Formula, Space group, Method, Remark, Result
Ca2AgAu3In2, P-4m2, DFT-PBEsol, -, unit-cell volume 165.1 Å³; number of formula units Z 1; volume per atom 20.64 Å³
Cd4Te3Se, Pmm2, r²SCAN+rVV10, -, conventional cell volume 263.6 Å³; number of atoms in the cell 8; volume per atom 32.95 Å³
LaAsSe, Pnma, r²SCAN+rVV10, -, cell volume V (Z = 4) 305.6 Å³
B2Al4AsSb5, P3m1, Hartree-Fock, -, unit cell volume 303.9 Å³; number of formula units Z 1
BaSr2Zn6Al3, P4/mmm, DFT (r2SCAN), -, unit cell volume 275.6 Å³; number of formula units Z 1; volume per atom 22.97 Å³
Y2Cr3FeCo2C2, Fmmm, DFT (r2SCAN), not the ground state; doubtful, cell volume 527.7 Å³; number of atoms in the cell 40
Zr4V4Sn3Ge, I4mm, optPBE-vdW, -, cell volume 460.7 Å³; number of atoms in the cell 24
ordered Hf0.75Zr0.25S2, P-4m2, DFT-PBE, -, volume of the unit cell 246.4 Å³; number of atoms in the cell 12; volume per atom 20.54 Å³
In3AlO6, R3, DFT-PBEsol, -, volume of the conventional unit cell (hexagonal axes) 346.5 Å³; number of formula units Z 3
Co2VTe6, C2/m, r²SCAN+rVV10, -, unit cell volume (18 atoms) 437.9 Å³
TaNb3PN3, Cm, PET-OMAD-S (machine-learned potential), -, volume of the conventional unit cell (16 atoms) 190.4 Å³
Ba2SrH4Cl2, I4/mmm, DFT (r2SCAN), -, volume of the conventional unit cell (18 atoms) 381.4 Å³; volume per atom 21.19 Å³
TlVCl3, P63/mmc, r²SCAN+rVV10, -, cell volume V 240.3 Å³; number of atoms in the cell 10
In3Al3P5As, P3m1, MACE-MPA-0 (machine-learned potential), -, cell volume (Z = 1) 287.5 Å³
TiMnIrNi, Pmmm, r²SCAN+rVV10, not the ground state, conventional cell volume (Z = 1) 53.39 Å³; volume per atom 13.35 Å³
Y2Cu2Zn, Immm, r²SCAN+rVV10, -, unit-cell volume 192.9 Å³; number of formula units Z 2; volume per atom 19.29 Å³
Cd2B2O5, P-1, hybrid DFT (HSE06), -, cell volume (18 atoms) 212.8 Å³; volume per atom 11.82 Å³
CaZr2O5, Cmcm, DFT (r2SCAN), -, cell volume (Z = 4) 472.0 Å³
Ba2TaO5, Pnma, DFT (r2SCAN), -, cell volume 512.6 Å³; number of formula units Z 4
NpCo2Ge2, I4/mmm, DFT (r2SCAN), -, unit cell volume 162.5 Å³; number of formula units Z 2
TiRhBi, F-43m, DFT (r2SCAN), -, cell volume (12 atoms) 241.9 Å³
Gd8BiAl7O24, P-1, DFT (r2SCAN), -, cell volume V 445.2 Å³; number of atoms in the cell 40
ThBiAs, P4/nmm, DFT (r2SCAN), -, unit-cell volume (6 atoms) 169.5 Å³
SnIn4Te7, P-3m1, r²SCAN+rVV10, -, cell volume V (12 atoms) 376.0 Å³; volume per atom 31.33 Å³